[r²SCAN] BaSrSn in Pnma: mean atoms-in-molecules (AIM) charge on Ba = 1.16 e, mean atoms-in-molecules (AIM) charge on Sr = 1.26 e, mean atoms-in-molecules (AIM) charge on Sn = -2.42 e
[r²SCAN+rVV10] Pnma BaCO3(001) on P63mc GaN(10-10): work per unit area to separate the interface into two free surfaces = 0.963 J/m2, shortest nearest-neighbour distance across the interface = 2.05 Å, interface dipole potential step ΔV = -2.53 eV
[r²SCAN + spin-orbit coupling] NiRh6Zn in C2/m: total spin magnetisation (μ₀M_spin) = 0.19 T
[r²SCAN + spin-orbit coupling] SrAg4Sb2 in R-3m (remark: The undoped crystal's own electrons and holes change the coefficient by 10 μV/K or more up to 10²¹ per cm³ at 300 K, up to 10²¹ at 600 K and up to 10²¹ at 900 K, and the second set's often at heavier doping and lower temperature too. Those values, of which some even have their sign reversed, hang on the overlap, and on giving electrons and holes the same relaxation time. r2SCAN can close a real gap. HSE06 gives these bands no gap): electrical conductivity per relaxation time σ/τ of the undoped material at 300 K = 92 ×10¹⁸ per Ω m s, electrical conductivity per relaxation time σ/τ of the undoped material at 600 K = 93 ×10¹⁸ per Ω m s, electrical conductivity per relaxation time σ/τ of the undoped material at 900 K = 95 ×10¹⁸ per Ω m s
[r²SCAN] Cu2FeGeS4 in I-4: 4p orbital population per Ge atom (occupied states) = 2.2, 3p orbital population per S atom (occupied states) = 4.8, normalized first moment of the occupied S 3p projected density of states about the VBM = -4.33 eV
[r²SCAN] Ca2CuIrO6 in C2/m: volume per atom = 11.8 Å^3/atom
[r²SCAN] NaBaBS3 in C2/m: magnitude of the B quadrupole coupling constant = 2.36 MHz, position of the highest-frequency peak in the boron NQR spectrum = 1.18 MHz
[r²SCAN] D024 DyAl3: bulk modulus B0 = 81 GPa
[r²SCAN + spin-orbit coupling] HfZr3O8 in I-42m, electrons: thermoelectric power at 600 K and a carrier density of 1e+18 cm⁻³ = -602 uV/K, thermoelectric power at 600 K and a carrier density of 1e+19 cm⁻³ = -405 uV/K, thermoelectric power at 600 K and a carrier density of 1e+20 cm⁻³ = -221 uV/K, thermoelectric power at 600 K and a carrier density of 1e+21 cm⁻³ = -120 uV/K
[r²SCAN+rVV10] CrSnS3 in R-3: energy above hull (E_hull) = 65 meV atom⁻¹, cohesive energy Ec = 4.01 eV/atom, volumetric mass density = 4.23 g/cm3, formation energy with SOC = -0.722 eV/atom
[GGA-PBEsol] Ca3YPt4 in I4/mmm, neutral Pt vacancy, 32-atom cell (remark: doubtful): DOS within ~0.4 eV of EF = 0.342 states/eV per atom
[r²SCAN] Rh2ZnAl in Pmma: volume per atom = 13.2 Å^3/atom
[r²SCAN] Pd5InAl2 in I4/mmm: ratio of absorption cross-section to particle volume for a small sphere suspended in water at wavelengths of 400 to 700 nm = 25 μm²/μm³, ratio of absorption cross-section to particle volume for a small sphere suspended in water at wavelengths of 700 to 1350 nm = 5.0 μm²/μm³
[r²SCAN+rVV10 with HSE06 band edges] Cu2HgSiTe3Se in Cm, Si vacancy defect (remark: further charges may be stable): unpaired electron count at charge +2 = 0.00, unpaired electron count at charge 0 = 0.00, unpaired electron count at charge -3 = 1
[r²SCAN] SiO2 in P2_1/c: electron effective mass m* = 0.49 m0 [experimental value: SiO2 (amorphous): electron mass = 0.5 m_e (film, tunnelling effective mass, thermally grown thin oxide, Fowler-Nordheim tunnelling)]
[HSE] Fe3Co3Ni2 in Fmmm: total magnetic moment per atom = 1.94 μB/atom
[r²SCAN] In3C2F in Pm: ΔHf = -0.59 eV/atom
[r²SCAN+rVV10 with HSE06 band edges] chalcopyrite CdSnP2 in I-42d, interstitial Sn (remark: further charges may be stable): (2+/+) double donor level above the valence band = 0.82 eV, (2+/+) double donor level below the conduction band = 0.38 eV, (+/0) donor level above the valence band = 0.91 eV, (+/0) donor level below the conduction band = 0.29 eV
[HSE] PbRe2O8 in P31m: calculated VBM–CBM gap = 5.05 eV
[r²SCAN+rVV10] C14H4N4F6 in P-1: bulk modulus B0 = 14 GPa
[HSE06 + spin-orbit coupling] SrNb8O14 in Pbam: thermopower S (undoped, T = 600 K) = -576 uV/K, thermopower S (undoped, T = 900 K) = -426 uV/K
[PET-OMat-S (machine-learned potential)] NaCrTe2 in P-3m1: lowest optical phonon frequency at Γ (imaginary shown as negative) = 103.7 cm-1
[r²SCAN+U] AgCuCr2O4 in P-6m2: ΔE to next VB (same spin) = 0.00 eV
[r²SCAN] LiGeSbSe3 in P3m1: energy above hull (E_hull) = 64 meV atom⁻¹, cohesive energy Ec = 3.11 eV/atom, volumetric mass density = 5.22 g/cm3, formation energy with SOC = -0.505 eV/atom
[r²SCAN] Am4Pd3Cu in Pmm2: 6d orbital population per Am atom (occupied states) = 1.8, band center ε_6d − EF of occupied Am states = -2.34 eV, 5f orbital population per Am atom (occupied states) = 6.7, band center ε_5f − EF of occupied Am states = -0.54 eV, 4d orbital population per Pd atom (occupied states) = 9.3, band center ε_4d − EF of occupied Pd states = -3.26 eV
[LDA (VWN)] AgAlO2 in I-42d: calculated VBM–CBM gap = 0.62 eV [experimental value: AgAlO2 (orthorhombic β, Pna21): band gap = 2.95 eV]
[r²SCAN] GdNbO4 in P2/c: ΔE to next VB (same spin) = 0.12 eV
[r²SCAN+U] MnAl2O4 in Imma, at 300 K: lattice thermal conductivity along the a axis within a single 100 nm grain = 8.8 W/m·K, grain-interior phonon thermal conductivity parallel to b at 100 nm grain size = 8.7 W/m·K, κL along c in a single 100 nm grain = 8.3 W/m·K
[phonons at Γ and the response to a field (r²SCAN+rVV10)] spinel ZnSc2O4: total (electronic + ionic) dielectric constant passed to AMSET = 15.1, effective polar phonon frequency in energy units = 78 meV
[DFT-LDA] CaCoB4 in Cmmm: volume per atom = 8.9 Å^3/atom
[r²SCAN] ordered Ga2.5Al0.5N2P in R3: electron effective mass m* = 0.17 m0
[r²SCAN] Y4Rh3Au in P4/mmm: volume per atom = 20.7 Å^3/atom